{"compound": "LuIr2(111) (Fd-3m) on InSe(0001) (R3m)", "method": "r2SCAN+rVV10", "remark": "this method failed a lab check: work of separation", "work of separation [J/m²]": 1.85}
{"compound": "Sn2As2Te5", "space_group": "P-3m1", "system": "(0001) facet", "method": "r2SCAN+rVV10", "surface semilocal electron affinity [eV]": 4.45, "surface semilocal ionisation energy [eV]": 4.60}